Calculated properties

Compound  Symmetry  Method  Result
UH12C8O6  P-1, triclinic  HSE06  calculated single-layer band gap 4.62 eV
H6K2S6Sn  R-3, rhombohedral  HSE06  calculated single-layer band gap 3.80 eV
Hf2AsS2  R-3m  r2SCAN+rVV10  calculated single-layer band gap 0.00 eV
RhSeF  C2/m  r2SCAN+rVV10  calculated single-layer band gap 1.30 eV; calculated minimum direct band gap of the monolayer 1.33 eV
C8H7KO2S  P21/c, monoclinic  HSE06  calculated single-layer band gap 4.37 eV
OPoTh  P4/nmm, tetragonal  HSE06  calculated single-layer band gap 1.39 eV
Br2Sn2Te  R-3m, rhombohedral  HSE06  calculated single-layer band gap 1.80 eV
CaIrSrZn  R3m, rhombohedral  r2SCAN+rVV10  calculated single-layer band gap 0.00 eV
CeMo2O8  P-3m1  HSE06  calculated single-layer band gap 3.81 eV
CoO8Pt3  R-3m, rhombohedral  HSE06  calculated single-layer band gap 2.34 eV
FMn5O9  P1, triclinic  HSE06  calculated single-layer band gap 2.42 eV
Bi2OSe2  P4/nmm  HSE06  calculated single-layer band gap 1.25 eV